crystal; symmetry; functional; volume of the unit cell [Å³]; number of formula units Z; volume per atom [Å³]
AuCuNiSn intermetallic; Pmm2, no. 25; PBE; 128.2; 2; 16.02